DFT results

CoP₂O₇ (P-1) by r2SCAN+U → K/μ 1.11, v_l 4.59 km/s, transverse elastic wave velocity v_t 2.93 km/s, average sound speed v_avg 3.22 km/s, Debye temp. 406 K, minimum lattice thermal conductivity 1.0 W/m·K
Sr₂MgH₆ (P-3m1) by DFT (r2SCAN) → K/μ 1.19, v_l 5.62 km/s, transverse elastic wave velocity v_t 3.54 km/s, average sound speed v_avg 3.90 km/s, Debye temp. 506 K, minimum lattice thermal conductivity 1.3 W/m·K
Ni3AgO (Pm-3m) by DFT (r2SCAN) (remark: metallic, and in good metals electrons carry most of the heat) → K/μ 2.64, v_l 5.18 km/s, transverse elastic wave velocity v_t 2.60 km/s, average sound speed v_avg 2.91 km/s, Debye temp. 386 K, minimum lattice thermal conductivity 1.1 W/m·K
Y₂MgCu₄Ga₃ (P-4m2) by DFT (r2SCAN) (remark: metallic, and in good metals electrons carry most of the heat) → K/μ 3.27, v_l 4.51 km/s, transverse elastic wave velocity v_t 2.10 km/s, average sound speed v_avg 2.37 km/s, Debye temp. 272 K, minimum lattice thermal conductivity 0.72 W/m·K
Ba₂MgIn₃Sn₄ (P-4m2) by DFT (r2SCAN) (remark: metallic, and in good metals electrons carry most of the heat) → K/μ 3.10, v_l 3.13 km/s, transverse elastic wave velocity v_t 1.49 km/s, average sound speed v_avg 1.67 km/s, Debye temp. 158 K, minimum lattice thermal conductivity 0.34 W/m·K
Sr₃AgAl₃Ge₂ (P-62m) by DFT (r2SCAN) (remark: metallic, and in good metals electrons carry most of the heat) → K/μ 1.40, v_l 4.74 km/s, transverse elastic wave velocity v_t 2.86 km/s, average sound speed v_avg 3.17 km/s, Debye temp. 328 K, minimum lattice thermal conductivity 0.70 W/m·K
C₈H₂₀NiO₈ (P-1) by r2SCAN+rVV10 → K/μ 1.72, v_l 5.13 km/s, transverse elastic wave velocity v_t 2.94 km/s, average sound speed v_avg 3.26 km/s, Debye temp. 491 K, minimum lattice thermal conductivity 1.6 W/m·K
pseudowollastonite (calcium metasilicate) (C2/c) by DFT (r2SCAN) → K/μ 1.74, v_l 7.34 km/s, transverse elastic wave velocity v_t 4.19 km/s, average sound speed v_avg 4.65 km/s, Debye temp. 586 K, minimum lattice thermal conductivity 1.6 W/m·K [experiment: CaSiO3 (wollastonite, P-1): longitudinal speed of sound = 7.48 km/s, transverse speed of sound = 4.26 km/s, Debye temperature = 594 K (from elastic constants)]